Simulation summary

Calculations on Al<sub>3</sub>GaGe<sub>4</sub>Se<sub>4</sub> (C2/m, monoclinic) with PET-OMat-S (machine-learned potential) (remark: doubtful: it includes the strain energy of another functional's geometry) yield a heat of formation of -0.5 eV/atom. Calculations on BaW<sub>2</sub>S<sub>6</sub> (C2/m, monoclinic) with LDA yield a directionally averaged hole effective mass (harmonic mean) of 0.575 m_e. Calculations on Mg<sub>3</sub>Ta<sub>6</sub>O<sub>11</sub> (P-3m1, trigonal) with HSE06 with spin–orbit coupling yield an intrinsic Seebeck coefficient along the a axis at 600 K of -7 μV K⁻¹, an intrinsic Seebeck coefficient along the a axis at 900 K of -54 μV K⁻¹, an intrinsic Seebeck coefficient along the c axis at 600 K of -696 μV K⁻¹ and an intrinsic Seebeck coefficient along the c axis at 900 K of -556 μV K⁻¹. With LDA, we obtain for PbS (Cmcm, orthorhombic) an average electron effective mass of 0.14 m_e. Measurements on PbS (Fm-3m) find an electron mass of 0.1 m_e. Calculations on mobile electrons in CdIn<sub>4</sub>P<sub>4</sub>S (R3m, rhombohedral) with HSE06 with spin–orbit coupling yield a Seebeck coefficient S at T = 300 K and doping concentration 1e+18 cm⁻³ of -208 μV K⁻¹ and a Seebeck coefficient S at T = 300 K and doping concentration 1e+19 cm⁻³ of -69 μV K⁻¹. With r2SCAN+D3(BJ)-ATM, we obtain for Al6BAs7 (R3m) a heat of formation of -0.4 eV/atom. With r2SCAN+rVV10, we obtain for ThOS (001) (P4/nmm) on top of PtAs<sub>2</sub> (100) (Pa-3) a minimum interfacial distance of 2.34 Å. With r²SCAN, we obtain for Rh<sub>4</sub>CuAl<sub>3</sub> (Pmmm, orthorhombic) a density of states within about 0.2 eV of the Fermi energy of 0.407 states/eV per atom. Calculations on LaAg<sub>2</sub>Zn<sub>3</sub> (P6/mmm, hexagonal) with r²SCAN yield a mean atomic volume of 19 Å3/atom. With PBEsol0, we obtain for rocksaline MgMoN<sub>2</sub> (-0.5% uniaxial strain along [11-20]) a calculated band gap E<sub>g</sub> of 2.1 eV. With HSEsol, we obtain for CuPt-ordered GaAlAs<sub>2</sub> (R3m, rhombohedral) a static dielectric constant ε<sub>0</sub> of 11. With r²SCAN, we obtain for HfTiC<sub>2</sub> (R-3m, rhombohedral) a heat of formation of -1.0 eV/atom. Calculations on the (100) surface of SrZnGa (Imm2) (9.2 Å film) with optB88-vdW yield a vacuum work function of 3.6 eV. With HLE17, we obtain for H<sub>2</sub>Ca<sub>2</sub>O<sub>3</sub> (P-3m1, trigonal) (-1.6% uniaxial strain along [11-20]) (remark: doubtful) a directionally averaged hole effective mass (harmonic mean) of 2.007 m_e. With r²SCAN, we obtain for BaAg<sub>2</sub>GaS<sub>4</sub> (I222, orthorhombic) an absorptive part of the interband relative permittivity at 0.5 eV of 13, an absorptive part of the interband relative permittivity at 0.75 eV of 8.3, an absorptive part of the interband relative permittivity at 1 eV of 4.1, an absorptive part of the interband relative permittivity at 1.25 eV of 2.7, an absorptive part of the interband relative permittivity at 1.5 eV of 2.5 and an absorptive part of the interband relative permittivity at 2 eV of 1.9. With r²SCAN, we obtain for Mo<sub>2</sub>Co<sub>3</sub>Ag (P-6m2, hexagonal) (on the lattice of Mo2Co3Ni) a wavenumber of the lowest-lying optical phonon at the Brillouin zone centre (negative if imaginary) of 65.93 cm⁻¹. Calculations on La<sub>2</sub>ZnIn<sub>2</sub> (C2/m, monoclinic) with r²SCAN yield a volume magnetization μ<sub>0M</sub> of 0.034 T and a P(E<sub>F</sub>) of 33 %. Calculations on Ag<sub>2</sub>Mg<sub>2</sub>SiO<sub>5</sub> (Ibam, orthorhombic) with r²SCAN yield a D<sub>calc</sub> of 4.72 g/cm^3, an energy relative to competing phases of 50 meV/atom and a cohesive energy of 4.95 eV/atom. Calculations on Ti<sub>6</sub>WIn (R-3m, rhombohedral) with r²SCAN yield a worst-axis ρ<sub>0λ</sub> of 46.7 ×10⁻¹⁶ Ω m². Calculations on SrHgAsH (P3m1, trigonal) with MGGAC yield a directionally averaged hole effective mass (harmonic mean) of 0.676 m_e. Calculations on Ba<sub>2</sub>Pd<sub>6</sub>CuGe (C2/m, monoclinic) with r²SCAN yield a principal component of the electric field gradient at the barium site of 1.57 ×10²¹ V/m², an asymmetry parameter η of the Ba EFG tensor of 0.75, a Ba quadrupolar coupling constant C<sub>Q</sub> (absolute value) of 8.95 MHz, a highest Ba NQR frequency of 4.87 MHz, a principal component of the electric field gradient at the copper site of -5.09 ×10²¹ V/m² and an asymmetry parameter η of the Cu EFG tensor of 0.18. With r2SCAN+rVV10 with HSE06 band edges, we obtain for CaSe (100) (Fm-3m) grown on Ba<sub>2</sub>CaWO<sub>6</sub> (001) (I4/m) a valence band offset E<sub>v</sub>(CaSe) − E<sub>v</sub>(Ba<sub>2</sub>CaWO<sub>6</sub>) of 2.28 eV and a conduction band offset E<sub>c</sub>(CaSe) − E<sub>c</sub>(Ba<sub>2</sub>CaWO<sub>6</sub>) of 0.883 eV. With r2SCAN+rVV10, we obtain for ScSb (100) (Fm-3m) on top of ZrW<sub>2</sub> (100) (Fd-3m) a W<sub>sep</sub> of 2.55 J m⁻², a minimum interfacial distance of 2.64 Å and a work function difference (ScSb minus ZrW<sub>2</sub>) of 0.12 eV. With r2SCAN with spin–orbit coupling, we obtain for Tl<sub>2</sub>MnCrS<sub>4</sub> (Fddd, orthorhombic) a magnetic anisotropy constant K of 0.033 MJ/m³ and a magnetic anisotropy ΔE of 0.020 meV per magnetic atom.